Computed values

Compound, Symmetry, Method, Remark, Result
aluminum antimonide, -, r2SCAN, -, unit cell volume (8 atoms) 235.0 Å³
BiCaMgO4, Imma, r2SCAN, -, unit cell volume 402.6 Å³; number of atoms in the cell 28
AuNCO, P21/m, r²SCAN+D3(BJ), -, unit cell volume (8 atoms) 120.8 Å³
AlNi2Si, P2_1, r2SCAN, -, unit cell volume 91.68 Å³; number of formula units Z 2
N6SnTi5, C2/m, PBEsol, -, unit cell volume (Z = 2) 236.9 Å³
ordered Hg0.5Zn0.5Te0.5Se0.5, R3m, PBE+D3(BJ), -, unit cell volume (hexagonal axes) 343.3 Å³; number of atoms in the cell 12
La3NiO, Pm-3m, HSE06, -, unit cell volume 121.4 Å³; number of formula units Z 1
AsGa3N4, P3m1, PBE, -, unit cell volume (8 atoms) 105.2 Å³
NbWTiO9, P3m1, r2SCAN, doubtful, unit cell volume 173.0 Å³; number of formula units Z 1; volume per atom 14.41 Å³
Li4O5W, I4/m, r2SCAN, -, unit cell volume (20 atoms) 174.2 Å³
ScSbF6, P21, r²SCAN+rVV10, -, unit cell volume (32 atoms) 475.5 Å³; volume per atom 14.86 Å³
AuV6Zn, Pm-3, LDA, doubtful, unit cell volume (Z = 1) 105.2 Å³
hafnia, P4_2/nmc, PBE, -, unit cell volume 67.34 Å³; number of atoms in the cell 6; volume per atom 11.22 Å³
Au2InMn, Pmmm, r2SCAN, -, unit cell volume (4 atoms) 72.64 Å³; volume per atom 18.16 Å³
Pb3SSeTe, I4mm, MACE-MPA-0 (machine-learned potential), -, unit cell volume (Z = 2) 377.0 Å³; volume per atom 31.42 Å³
Ni5Ti, Cmmm, MEAM (force field), -, unit cell volume 139.8 Å³; number of atoms in the cell 12; volume per atom 11.65 Å³
BeMgSi, P4/nmm, r2SCAN, -, unit cell volume (Z = 2) 89.52 Å³
dolomite-type barium titanium borate, R-3, HSE06, -, "unit cell volume (hexagonal axes, Z = 3) 362.4 Å³"
BrCaHO, P6_3mc, vdW-DF2, -, unit cell volume (8 atoms) 148.1 Å³; volume per atom 18.51 Å³
HfWV2O8, Pmmm, PBE, -, unit cell volume 135.4 Å³; number of formula units Z 1; volume per atom 11.28 Å³
AuC4N3, Ima2, PET-OMat-S+D3(BJ) (machine-learned potential), -, unit cell volume (Z = 4) 496.5 Å³
ordered Cd0.5Hg0.5Se0.5S0.25Te0.25, Pm, PET-MAD-S 1.6 (machine-learned potential), -, unit cell volume (8 atoms) 238.3 Å³
B5Be2Ta, P-4m2, r2SCAN, -, unit cell volume 61.12 Å³; number of atoms in the cell 8
zinc-blende cadmium sulphide, F-43m, LDA, -, unit cell volume (Z = 4) 190.9 Å³